First-principles data

According to LAK, AlBP2 in P-4m2, #115 has a cell volume V (4 atoms) of 64.37 Å³.
At the DFT (PBE) level, ZrCoH3 in Cmcm, #63 shows a cell volume V of 158.6 Å³, a number of atoms in the cell of 20 and a volume per atom of 7.930 Å³.
At the DFT (r2SCAN) level, AgCo2SeCl3 in P2221, #17 shows a cell volume V (14 atoms) of 359.8 Å³.
According to MACE-MPA-0 (machine-learned potential), Ta2NiAs in P21/m, #11 has a cell volume V (8 atoms) of 121.7 Å³.
According to DFT (r2SCAN), rocksalt LaO in Fm-3m, #225 has a cell volume V of 136.5 Å³ and a number of formula units Z of 4.
At the vdW-DF-cx level, Bi2MgTe4 in R-3m shows a cell volume V (hexagonal axes) of 668.4 Å³, a number of formula units Z of 3 and a volume per atom of 31.83 Å³.
According to DFT (r2SCAN), HfTi2SnC2Sb in P21/m has a cell volume V of 229.9 Å³, a number of formula units Z of 2 and a volume per atom of 16.42 Å³.
At the r2SCANh level, AuIn15Mo8O48 in Cm, #8 shows a cell volume V of 1755 Å³ and a number of atoms in the cell of 144.
At the DFT (r2SCAN) level, face-centered cubic Ac shows a cell volume V of 185.3 Å³, a number of atoms in the cell of 4 and a volume per atom of 46.33 Å³.
According to rev-vdW-DF2, ZnGa2SiO6 in P-6m2, #187 has a cell volume V of 106.7 Å³ and a number of atoms in the cell of 10.
At the r2SCAN+U level, LiVO2F2 in P21/m shows a cell volume V of 131.0 Å³, a number of formula units Z of 2 and a volume per atom of 10.92 Å³.
According to DFT (r2SCAN), IrPd3B2 in Pm, #6 has a cell volume V of 75.96 Å³ and a number of atoms in the cell of 6.
At the revTPSS level, 1T-TiTe2 shows a cell volume V of 79.11 Å³ and a number of atoms in the cell of 3.
According to PET-OMat-S (machine-learned potential), WO3 in Pm-3m has a cell volume V of 57.39 Å³ and a number of formula units Z of 1.
According to r2SCAN+rVV10, Ba3CaCe4As8 in R-3m has a cell volume V (hexagonal axes, 48 atoms) of 1426 Å³.
According to r2SCAN+U, FeVO3 in R-3, #148 has a cell volume V (hexagonal axes) of 304.2 Å³ and a number of atoms in the cell of 30.
At the DFT (r2SCAN) level, Li2ClBr in P-4m2, #115 shows a cell volume V of 90.53 Å³ and a number of formula units Z of 1.
According to DFT (r2SCAN), La4AgAl in P4/mmm, #123 has a cell volume V (6 atoms) of 189.1 Å³ and a volume per atom of 31.51 Å³.
According to DFT (r2SCAN), Hf2Zr2C3N in R-3m, #166 has a cell volume V (hexagonal axes, 24 atoms) of 301.4 Å³.
At the TM level, MgHgPb2As4 in I-4, #82 shows a cell volume V of 467.9 Å³ and a number of formula units Z of 2.
At the DFT (r2SCAN) level, Na3Np2PuS6 in C2/m, #12 shows a cell volume V of 575.0 Å³ and a number of atoms in the cell of 24.
According to revPBE+D3(BJ), In6AlP7 in R3m has a cell volume V (hexagonal axes) of 1028 Å³ and a number of atoms in the cell of 42.
According to DFT-LDA, SiSn in P63mc (remark: doubtful) has a cell volume V (12 atoms) of 320.4 Å³.
According to LDA+U, Sc2PSb in P4/mmm, #123 has a cell volume V of 83.36 Å³ and a number of formula units Z of 1.